Computed values

According to DFT (PBE), trigonal MgFeNi3Al5 in P3m1 has a unit cell volume of 144.5 Å³ and a number of formula units Z of 1.
According to DFT (r2SCAN), monoclinic CaLaMgNbO6 in Cm has a unit cell volume of 246.2 Å³ and a number of formula units Z of 2.
At the r2SCAN+rVV10 level, AuRhGe2S6 in R-3m shows a unit cell volume (hexagonal axes) of 615.0 Å³ and a number of atoms in the cell of 30.
At the DFT (PBEsol) level, MnGeN2 in P-4m2 shows a unit cell volume (4 atoms) of 44.60 Å³ and a volume per atom of 11.15 Å³.
According to hybrid DFT (HSE06), HfSnO4 in Cmmm has a unit cell volume of 146.8 Å³ and a number of atoms in the cell of 12.
At the DFT (r2SCAN) level, monoclinic Pd4Sn3Ge in Pm shows a unit cell volume of 149.4 Å³, a number of formula units Z of 1 and a volume per atom of 18.67 Å³.
According to PET-OMat-S (machine-learned potential), tetragonal ErPd2Si2 in I4/mmm has a unit cell volume of 169.9 Å³ and a number of atoms in the cell of 10.
At the r2SCAN+rVV10 level, tetragonal BaFe2Se4 in I-4 shows a unit cell volume (Z = 2) of 406.1 Å³.
At the DFT (PBEsol) level, Pb2SSe in C2/m shows a unit cell volume of 432.5 Å³ and a number of formula units Z of 4.
According to PET-OMAD-S (machine-learned potential), CuCNS in P63mc has a unit cell volume (Z = 2) of 132.8 Å³.
At the DFT (PBEsol) level, B2 AlRu shows a unit cell volume (2 atoms) of 26.46 Å³.
According to DFT (r2SCAN), monoclinic Ca3HfZr2Bi6 in C2/m has a unit cell volume of 718.5 Å³, a number of formula units Z of 2 and a volume per atom of 29.94 Å³.
According to DFT (PBEsol), Fe3CoPt2Ni6 in Pm has a unit cell volume of 137.4 Å³ and a number of atoms in the cell of 12.
At the hybrid DFT (HSE06) level, rhombohedral MoPd3Se8 in R-3 (remark: doubtful: a missing or small moment may come from starting with too little spin, or none) shows a unit cell volume (hexagonal axes, 36 atoms) of 702.6 Å³.
At the DFT (r2SCAN) level, orthorhombic Rb2ZnTe2 in Ibam shows a unit cell volume (Z = 4) of 782.0 Å³ and a volume per atom of 39.10 Å³.
At the MACE-MPA-0 (machine-learned potential) level, tetragonal TaZrCu in I4mm shows a unit cell volume (6 atoms) of 105.8 Å³.
According to DFT (r2SCAN), K2RhF8 in C2/m has a unit cell volume of 390.3 Å³ and a number of atoms in the cell of 22.
According to r2SCAN+U, LiCrGeO4 in Pmc21 has a unit cell volume of 132.0 Å³ and a number of formula units Z of 2.
At the PET-OMat-S (machine-learned potential) level, trigonal GaSc2H9 in P-3m1 shows a unit cell volume of 158.3 Å³, a number of formula units Z of 1 and a volume per atom of 13.19 Å³.
According to DFT (r2SCAN), rhombohedral SnB2TiO6 in R-3 has a unit cell volume (hexagonal axes, 30 atoms) of 334.5 Å³.
According to DFT (r2SCAN), orthorhombic Rh2Be7 in Cmcm has a unit cell volume of 319.7 Å³ and a number of formula units Z of 4.
According to DFT-LDA, hexagonal CaHgAs in P6_3/mmc has a unit cell volume (6 atoms) of 132.9 Å³.
According to DFT (r2SCAN), tetragonal BaSiN2 in P4_12_12 has a unit cell volume (Z = 4) of 234.6 Å³ and a volume per atom of 14.66 Å³.
At the DFT (PBEsol) level, ScAlO3 in R3c shows a unit cell volume (hexagonal axes, 30 atoms) of 292.6 Å³.
According to MACE-MPA-0 (machine-learned potential), CrCo in P4/mmm has a unit cell volume (Z = 1) of 21.77 Å³ and a volume per atom of 10.89 Å³.
According to DFT (r2SCAN), Cs2AgBiCl6 double perovskite in Fm-3m has a unit cell volume of 1261 Å³ and a number of atoms in the cell of 40.
At the r2SCAN+rVV10 level, B2 YAu in Pm-3m shows a unit cell volume of 45.44 Å³ and a number of atoms in the cell of 2.
At the DFT (r2SCAN) level, rhombohedral Sr3Pd7Ga2 in R-3m shows a unit cell volume (hexagonal axes) of 702.0 Å³ and a number of atoms in the cell of 36.
According to MACE-MPA-0+D3(BJ) (machine-learned potential), orthorhombic Al4CS4 in Cmc2_1 has a unit cell volume (Z = 4) of 695.3 Å³.
At the OFR2 level, orthorhombic WNb2Al9 in Fmmm shows a unit cell volume (Z = 4) of 733.6 Å³.
At the PBE+D3 level, B1 magnesia shows a unit cell volume of 76.23 Å³ and a number of atoms in the cell of 8.
According to MS-B86bl, MoTlF6 in R-3 has a unit cell volume (hexagonal axes) of 625.5 Å³ and a number of formula units Z of 3.